Computed values

tetragonal FeIr4Zn2Zr [P4/mmm] by r2SCAN → site moments (Zr) -0.06 μB, site moments (Fe) 3.40 μB, site moments (Ir) 0.27 μB
hexagonal CuFe3Sc2 [P63/mmc] by r2SCAN → site moments (Sc) -0.55 μB, site moments (Fe) 2.56 μB, site moments (Cu) 0.08 μB